MgNiRh2B (space group P4/mbm), double counting: fixed, kelvin: 300 by PBEsol+DMFT at 300 K with a fixed double counting, paramagnetic → paramagnet's gap by DMFT 0.0 eV, mass enhancement by DMFT 2.4, electronic heat capacity coefficient γ by DMFT, per formula unit 20.9 mJ/(mol K²), paramagnet's largest lasting local moment along one axis by DMFT 0.5 μB, largest instantaneous local moment along one axis by DMFT 1.17 μB
NaInTe2 (space group I-42d) by HSE → calculated band gap 2.1 eV
Zr2AsN (space group P63/mmc) by r²SCAN → volume 16 Å³/atom
GdRh3 (space group P63/mmc) by r²SCAN → volume 17 Å³/atom